DFT results

At the r²SCAN+rVV10 level, TbInZrS5 (Pnma) (remark: 4f levels left out) shows a calculated Eg of 1.40 eV.
At the DFT (r2SCAN) level, CeCuPbS₄ (P2₁/m) shows a maximum integrated spin magnetization within an atomic sphere of 0.23 Bohr magnetons.
At the DFT (r2SCAN) level, Sr2FeO2Cl2 (I4/mmm) shows a mass density of 4.418 g/cm^3, a ⟨dNN⟩ of 2.406 angstrom, a lattice parameter a of 4.046 angstrom, a unit-cell edge length c of 15.34 angstrom and an average nearest-neighbor distance at the 4-coordinate Fe site of 2.023 angstrom.
According to r²SCAN + spin-orbit coupling, hole transport in InO₆Sr₂Ta (C2/m) has a Seebeck coefficient α for a doping density of 1e+18/cm³ at 900 K of 883 μV K⁻¹, a Seebeck coefficient α for a doping density of 1e+19/cm³ at 900 K of 685 μV K⁻¹, a Seebeck coefficient α for a doping density of 1e+20/cm³ at 900 K of 486 μV K⁻¹ and a Seebeck coefficient α for a doping density of 1e+21/cm³ at 900 K of 290 μV K⁻¹.
At the r²SCAN+U shifted to the HSE06 gap level, CrLiMgO₄ (Cmcm) shows a refractive index along the a axis at 589 nm of 1.91, a nb(589 nm) of 2.06 and a refractive index at 589 nm for light polarized along c of 2.08.
At the DFT (r2SCAN) level, a (111) slab of Ga₃Pt₂Si (Pn3̄m) shows a surface energy σ of 1.00 J/m2.
At the r²SCAN + spin-orbit coupling level, BaSnF6 (R-3) shows a band gap Eg including spin-orbit coupling (r2SCAN) of 6.39 eV.
According to r²SCAN+SOC, Si5CGe4 (R3m) (-3% uniaxial strain along [0001], other dimensions held) has an electronic density of states near the Fermi level (within about 0.2 eV) of 0.051 states/eV per atom.
According to r²SCAN+rVV10, C₁₆H₁₅IN₂ (P1̄) has a number of electrons in occupied 2p states per C atom of 2.7, a mean energy of the filled carbon 2p states measured from the valence band edge of -5.24 eV, a number of electrons in occupied 1s states per H atom of 0.6, a mean energy of the filled hydrogen 1s states measured from the valence band edge of -6.29 eV, a number of electrons in occupied 2p states per N atom of 3.0 and a mean energy of the filled nitrogen 2p states measured from the valence band edge of -6.32 eV.
At the DFT (r2SCAN) level, Ag₇PS₆ (P2₁3) shows a cell volume per atom of 20.3 Å3/atom.
According to hybrid DFT (HSE06), Ga₄PtRu₂ (I4/mmm) has a calculated Eg of 0.00 eV.
According to DFT (r2SCAN), AsGa₃InPSb₂ (Pm) has a formation energy from the elements of -0.31 eV atom⁻¹.
At the r²SCAN shifted to the HSE06 gap level, BaAg4Se3 (Cmcm) shows a refractive index along the a axis at 589 nm of 3.27, a nb(589 nm) of 3.39 and a refractive index at 589 nm for light polarized along c of 3.19.
According to DFT-PBEsol, a neutral indium vacancy (VIn) in AgInO₅Se (C2/c) (32-atom cell) (remark: doubtful: the moment doesn't fit the electron count, so bands are partly filled on this k-mesh) has a M_tot per cell of 1.273 Bohr magnetons and a highest spin magnetic moment among all atomic sites of 0.382 Bohr magnetons.
According to DFT (r2SCAN), SrIr6SiSb3 (P-6m2) has a bare Drude plasma energy of 2.99 eV, a minimum unscreened plasma energy over polarizations of 2.87 eV, a lowest plasmon energy of 19.22 eV, a solar absorptance at zero transmittance of 50 %, a T_vis of a 10 nm film of 22 % and a spectral width of the indefinite-permittivity range of 0.00 eV.
At the DFT (r2SCAN) level, AgPt₂Sn₄ (R3̄m) shows a modulus of rigidity of 29.1 GPa, a modulus of elasticity in tension of 79.1 GPa, a Poisson's ratio of 0.36, a mass density of 10.4 g/cm^3, a bulk modulus of 92.4 GPa and a universal elastic anisotropy (AU) of 0.53.
At the DFT (r2SCAN) level, Al₂LaY₂ (P4/mbm) shows a cell volume per atom of 27.2 Å3/atom.
According to HSE06 + spin-orbit coupling, hole transport in CuAu-ordered CuInTe₂ has a Seebeck coefficient α for a doping density of 1e+18/cm³ at 900 K of 150 μV K⁻¹, a Seebeck coefficient α for a doping density of 1e+19/cm³ at 900 K of 388 μV K⁻¹, a Seebeck coefficient α for a doping density of 1e+20/cm³ at 900 K of 213 μV K⁻¹ and a Seebeck coefficient α for a doping density of 1e+21/cm³ at 900 K of 84 μV K⁻¹.
According to DFT (r2SCAN), CHf₂Zn₂ (R3̄m) has a perceptual lightness L* of 84, a CIE 1976 a* coordinate of 1, a yellowness (b*) of 6 and a chroma C* of 6.
At the DFT (LDA) level, As₂CsMg₂Na (P4mm) shows a K0 of 24 GPa.
According to r²SCAN+rVV10, InMnScSe₃ (Cmcm) has an electric field gradient Vzz at Mn of -4.48 ×10²¹ V/m², an asymmetry parameter of the electric field gradient at Mn of 0.02, an absolute value of eQV_zz/h at the manganese nucleus of 35.7 MHz, a max. NQR freq. (Mn) of 10.7 MHz, an electric field gradient Vzz at Sc of 2.14 ×10²¹ V/m² and an asymmetry parameter of the electric field gradient at Sc of 0.05.
According to DFT (r2SCAN), Al₃LaSc₂ (P4/mmm) has a free-carrier plasma frequency of 3.26 eV, a root-mean-square Fermi velocity of 4.16 ×10⁵ m/s, a product of electrical resistivity ρ and carrier mean free path λ of 20.1 ×10⁻¹⁶ Ω m², a smallest intraband plasma frequency of 2.11 eV, a max. plasma freq. of 3.71 eV and a ρλ product along the best axis of 15.8 ×10⁻¹⁶ Ω m².
According to DFT (r2SCAN), CrNdOS₂ (C2/m) has a number of electrons in occupied 3p states per S atom of 4.7 and a mean energy of the filled sulfur 3p states measured from the valence band edge of -3.10 eV.
According to r²SCAN+rVV10, ClHfI₅Tl₂ (I4mm) has an energy separation ΔE to the next valence band of 0.00 eV.